CrMnAlB2 (Amm2) by DFT (r2SCAN) => Curie–Weiss temperature -624 K
MnTa4Se8 (F-43m) by DFT (r2SCAN) => energy above the convex hull 55 meV/atom, atomisation energy per atom 5.16 eV atom⁻¹, D_calc 8.11 g/cm3, DFT+SOC formation energy -0.907 eV atom⁻¹
CuGaGeP3 (Pnnm) by r2SCAN+rVV10 => formation energy per atom -0.21 eV atom⁻¹
CaNi4Ge6 (I-42m) by DFT (r2SCAN) => DOS(EF) 0.43 per eV per atom